Computed values

Task: estimate the r²SCAN result for CuRhSi2Zr in I-4m2 (remark: metallic, and in good metals electrons carry most of the heat).
Answer: Wiedemann–Franz estimate of κ_e at T = 300 K 26 W m⁻¹ K⁻¹, ratio of bulk modulus to shear modulus 2.31, speed of longitudinal sound waves 6.31 km/s, transverse speed of sound 3.30 km/s, mean sound velocity v_m 3.70 km/s, T_Debye 449 K and κ_min 1.2 W m⁻¹ K⁻¹

Task: estimate the r²SCAN result for V6RuPd in Pm-3 (remark: metallic, and in good metals electrons carry most of the heat).
Answer: Wiedemann–Franz estimate of κ_e at T = 300 K 27 W m⁻¹ K⁻¹, ratio of bulk modulus to shear modulus 2.16, speed of longitudinal sound waves 6.82 km/s, transverse speed of sound 3.65 km/s, mean sound velocity v_m 4.07 km/s, T_Debye 510 K and κ_min 1.4 W m⁻¹ K⁻¹